At the HSE06 level, a vacancy–hydrogen defect pair (V_Si–H_i) in zircon-type ZrSiO4 (remark: the host may rearrange around v_Si–H_i(0); v_Si(0) can rearrange into a lower defect; the host may rearrange around v_Si(0); v_Si can rearrange into a lower defect) shows a binding energy of the complex for neutral pair from neutral constituents (energy released on pairing) of 5.99 eV. At the HSE06 level, a vacancy of Ge next to interstitial F in zinc-blende SiGe [F-43m] (an ordered alloy) (remark: v_Ge–F_i can rearrange into a lower defect; v_Ge(-1) can rearrange into a lower defect; F_i can rearrange into a lower defect) shows a binding energy of the complex for EF at midgap (energy released on pairing) of 2.84 eV. According to r2SCAN, a calcium–oxygen defect pair (Ca_Al–O_N) in 2H-AlN has a binding energy of the complex for (Ca_Al-O_N)[+1] formed from Ca_Al[0] + O_N[+1] (energy released on pairing) of 0.92 eV and a binding energy of the complex for (Ca_Al-O_N)[0] formed from Ca_Al[−1] + O_N[+1] (energy released on pairing) of 1.45 eV. At the r2SCAN level, a boron–chlorine defect pair (B_C–Cl_C) in 4H-SiC shows a binding energy of the complex for (B_C-Cl_C)[+2] formed from B_C[−1] + Cl_C[+3] (energy released on pairing) of 1.47 eV, a binding energy of the complex for (B_C-Cl_C)[+1] formed from B_C[−1] + Cl_C[+2] (energy released on pairing) of 1.09 eV, a binding energy of the complex for (B_C-Cl_C)[0] formed from B_C[−1] + Cl_C[+1] (energy released on pairing) of 0.80 eV, a binding energy of the complex for (B_C-Cl_C)[−1] formed from B_C[−1] + Cl_C[0] (energy released on pairing) of 0.42 eV and a binding energy of the complex for (B_C-Cl_C)[−2] formed from B_C[−1] + Cl_C[−1] (energy released on pairing) of 0.13 eV. At the HSE06 level, a zirconium–fluorine defect pair (Zr_Hf–F_i) in monoclinic HfO2 [P21/c] (remark: the host may rearrange around Zr_Hf–F_i(0); Zr_Hf–F_i can rearrange into a lower defect; the host may rearrange around F_i(0); F_i can rearrange into a lower defect) shows a binding energy of the complex for (Zr_Hf-F_i)[0] formed from Zr_Hf[0] + F_i[0] (energy released on pairing) of 0.05 eV. According to r2SCAN, a silicon–vacancy defect pair (Si_In–V_Ga) in CuAu-I ordered In0.5Ga0.5As [P-4m2] (alloy in an ordered configuration) (remark: Si_In–v_Ga can rearrange into a lower defect; v_Ga can rearrange into a lower defect) has a binding energy of the complex for (Si_In-V_Ga)[−1] formed from Si_In[+1] + V_Ga[−2] (energy released on pairing) of 0.65 eV and a binding energy of the complex for (Si_In-V_Ga)[−2] formed from Si_In[+1] + V_Ga[−3] (energy released on pairing) of 0.82 eV. At the r2SCAN level, an aluminum–titanium defect pair (Al_Zr–Ti_Hf) in ordered Hf0.5Zr0.5O2 [Pc] (alloy in an ordered configuration) (remark: the host may rearrange around Al_Zr–Ti_Hf(+1)) shows a binding energy of the complex for (Al_Zr-Ti_Hf)[+1] formed from Al_Zr[0] + Ti_Hf[+1] (energy released on pairing) of 0.19 eV. At the HSE06 level, a tin–sodium defect pair (Sn_Si–Na_i) in diamond cubic Si [Fd-3m] shows a binding energy of the complex for EF at the VBM (energy released on pairing) of 0.11 eV, a binding energy of the complex for EF at midgap (energy released on pairing) of 0.11 eV, a binding energy of the complex for EF at the CBM (energy released on pairing) of 0.11 eV and a binding energy of the complex for neutral pair from neutral constituents (energy released on pairing) of 0.11 eV. According to HSE06, a beryllium-vacancy complex (Be_C–V_C) in C [Fd-3m] (remark: Be_C–v_C(-3) may not be converged) has a binding energy of the complex for EF at the CBM (energy released on pairing) of 0.68 eV. According to r2SCAN, a nitrogen–scandium defect pair (N_O–Sc_Zr) in monoclinic ZrO2 (remark: the host may rearrange around N_O–Sc_Zr(+3)) has a binding energy of the complex for (N_O-Sc_Zr)[+3] formed from N_O[+4] + Sc_Zr[−1] (energy released on pairing) of 1.24 eV. At the PBE0 level, a lanthanum–vacancy defect pair (La_Ca–V_F) in fluorite CaF2 shows a binding energy of the complex for (La_Ca-V_F)[+1] formed from La_Ca[+1] + V_F[0] (energy released on pairing) of 0.11 eV, a binding energy of the complex for (La_Ca-V_F)[0] formed from La_Ca[+1] + V_F[−1] (energy released on pairing) of 0.96 eV and a binding energy of the complex for (La_Ca-V_F)[−1] formed from La_Ca[0] + V_F[−1] (energy released on pairing) of 0.65 eV. At the r2SCAN level, Al on Zn's site next to Sn on In's site in InGaZnO4 [P2/m] (an ordered alloy) shows a binding energy of the complex for (Al_Zn-Sn_In)[+2] formed from Al_Zn[+1] + Sn_In[+1] (energy released on pairing) of -0.32 eV. At the PBE0 level, a gallium–zinc defect pair (Ga_In–Zn_In) in bixbyite In2O3 (remark: the host may rearrange around Ga_In–Zn_In(+1); the host may rearrange around Zn_In(+1)) shows a binding energy of the complex for (Ga_In-Zn_In)[+1] formed from Ga_In[0] + Zn_In[+1] (energy released on pairing) of 0.11 eV. At the r2SCAN level, a vacancy–hydrogen defect pair (V_Te–H_i) in zincblende ZnTe (remark: the host may rearrange around v_Te–H_i(-1); v_Te–H_i can rearrange into a lower defect; v_Te can rearrange into a lower defect) shows a binding energy of the complex for (V_Te-H_i)[−1] formed from V_Te[0] + H_i[−1] (energy released on pairing) of 1.49 eV. According to PBE0, a zirconium–hydrogen defect pair (Zr_La–H_i) in A-La2O3 has a binding energy of the complex for (Zr_La-H_i)[+2] formed from Zr_La[+1] + H_i[+1] (energy released on pairing) of 0.43 eV, a binding energy of the complex for (Zr_La-H_i)[0] formed from Zr_La[+1] + H_i[−1] (energy released on pairing) of 0.38 eV and a binding energy of the complex for (Zr_La-H_i)[−2] formed from Zr_La[−1] + H_i[−1] (energy released on pairing) of 0.21 eV. According to HSE06, Mg on Al's site next to a vacancy of La in rhombohedral LaAlO3 [R-3c] (remark: the host may rearrange around Mg_Al–v_La(+1); a lower state of Mg_Al–v_La(+1) may be missing) has a binding energy of the complex for (Mg_Al-V_La)[+1] formed from Mg_Al[0] + V_La[+1] (energy released on pairing) of 1.68 eV. At the r2SCAN level, N on O's site next to Zn on Sn's site in rutile SnO2 [P42/mnm] (remark: N_O(+4) may not be converged; the host may rearrange around N_O(+4)) shows a binding energy of the complex for (N_O-Zn_Sn)[+3] formed from N_O[+4] + Zn_Sn[−1] (energy released on pairing) of 5.88 eV. At the r2SCAN level, an oxygen–oxygen defect pair (O_i–O_i) in C-type Y2O3 shows a binding energy of the complex for (O_i-O_i)[+2] formed from O_i[+1] + O_i[+1] (energy released on pairing) of -0.12 eV, a binding energy of the complex for (O_i-O_i)[+1] formed from O_i[0] + O_i[+1] (energy released on pairing) of 0.30 eV, a binding energy of the complex for (O_i-O_i)[0] formed from O_i[0] + O_i[0] (energy released on pairing) of 0.10 eV and a binding energy of the complex for (O_i-O_i)[−2] formed from O_i[−2] + O_i[0] (energy released on pairing) of 0.35 eV. According to PBE0, O on N's site next to interstitial H in Si2N2O [Cmc21] has a binding energy of the complex for (O_N-H_i)[0] formed from O_N[+1] + H_i[−1] (energy released on pairing) of 2.76 eV. At the PBE0 level, a hafnium–magnesium defect pair (Hf_Al–Mg_Al) in theta-Al2O3 shows a binding energy of the complex for (Hf_Al-Mg_Al)[+1] formed from Hf_Al[+1] + Mg_Al[0] (energy released on pairing) of 0.25 eV, a binding energy of the complex for (Hf_Al-Mg_Al)[0] formed from Hf_Al[+1] + Mg_Al[−1] (energy released on pairing) of 0.67 eV, a binding energy of the complex for (Hf_Al-Mg_Al)[−1] formed from Hf_Al[0] + Mg_Al[−1] (energy released on pairing) of 0.18 eV and a binding energy of the complex for (Hf_Al-Mg_Al)[−2] formed from Hf_Al[−1] + Mg_Al[−1] (energy released on pairing) of -0.17 eV. At the HSE06 level, an arsenic–carbon defect pair (As_B–C_As) in c-BAs (remark: As_B–C_As can rearrange into a lower defect) shows a binding energy of the complex for EF at the CBM (energy released on pairing) of 1.27 eV. According to HSE06, In on Zn's site next to N on O's site in wurtzite ZnO [P63mc] has a binding energy of the complex for EF at midgap (energy released on pairing) of 0.79 eV, a binding energy of the complex for EF at the CBM (energy released on pairing) of 0.91 eV and a binding energy of the complex for neutral pair from neutral constituents (energy released on pairing) of 2.05 eV. At the HSE06 level, a sulfur–vacancy defect pair (S_As–V_As) in zincblende GaAs (remark: S_As–v_As(-1) can rearrange into a lower defect; the host may rearrange around S_As–v_As(-1); S_As–v_As can rearrange into a lower defect; v_As can rearrange into a lower defect) shows a binding energy of the complex for EF at the CBM (energy released on pairing) of 0.61 eV. According to r2SCAN, Hf on Si's site next to a vacancy of Si in α-quartz SiO2 [P3221] (remark: the host may rearrange around Hf_Si–v_Si(-1); Hf_Si–v_Si can rearrange into a lower defect) has a binding energy of the complex for (Hf_Si-V_Si)[−1] formed from Hf_Si[0] + V_Si[−1] (energy released on pairing) of 4.19 eV. At the HSE06 level, an aluminum–tin defect pair (Al_Ge–Sn_Ge) in diamond-cubic Ge shows a binding energy of the complex for (Al_Ge-Sn_Ge)[−1] formed from Al_Ge[−1] + Sn_Ge[0] (energy released on pairing) of -0.14 eV. According to HSE06, a niobium–phosphorus defect pair (Nb_Mo–P_S) in 2H-MoS2 [P63/mmc] has a binding energy of the complex for (Nb_Mo-P_S)[−2] formed from Nb_Mo[−1] + P_S[−1] (energy released on pairing) of -0.74 eV. At the HSE06 level, a beryllium–calcium defect pair (Be_Ga–Ca_Ga) in wurtzite GaN [P63mc] (remark: the host may rearrange around Be_Ga–Ca_Ga(+1)) shows a binding energy of the complex for (Be_Ga-Ca_Ga)[+1] formed from Be_Ga[0] + Ca_Ga[+1] (energy released on pairing) of 1.38 eV. At the PBE0 level, Li on Be's site next to a vacancy of Be in wurtzite BeO [P63mc] (remark: Li_Be–v_Be(+1) can rearrange into a lower defect; Li_Be–v_Be can rearrange into a lower defect) shows a binding energy of the complex for (Li_Be-V_Be)[+1] formed from Li_Be[0] + V_Be[+1] (energy released on pairing) of 0.27 eV. According to PBE0, an aluminum–hafnium defect pair (Al_Ge–Hf_Ge) in alpha-quartz GeO2 [P3121] has a binding energy of the complex for (Al_Ge-Hf_Ge)[0] formed from Al_Ge[0] + Hf_Ge[0] (energy released on pairing) of 0.13 eV and a binding energy of the complex for (Al_Ge-Hf_Ge)[−1] formed from Al_Ge[−1] + Hf_Ge[0] (energy released on pairing) of -0.12 eV. At the HSE06 level, a niobium–vacancy defect pair (Nb_W–V_Se) in 2H-WSe2 [P63/mmc] shows a binding energy of the complex for EF at the VBM (energy released on pairing) of 0.09 eV, a binding energy of the complex for EF at midgap (energy released on pairing) of 0.09 eV, a binding energy of the complex for EF at the CBM (energy released on pairing) of -0.21 eV and a binding energy of the complex for neutral pair from neutral constituents (energy released on pairing) of 0.09 eV. According to r2SCAN, a chlorine–zinc defect pair (Cl_O–Zn_Cu) in Cu2O [Pn-3m] has a binding energy of the complex for (Cl_O-Zn_Cu)[+1] formed from Cl_O[+1] + Zn_Cu[0] (energy released on pairing) of 0.84 eV.